W2Mn3Fe in R-3m was studied in r²SCAN, where its average manganese spin moment with its induced spin polarisation included equals 2.08 μB and its average iron spin moment with its induced spin polarisation included equals 1.94 μB.
Within r2SCAN+U+rVV10, Fe(OH)Br in C2/m is found to have an average iron spin moment with its induced spin polarisation included of 4 μB.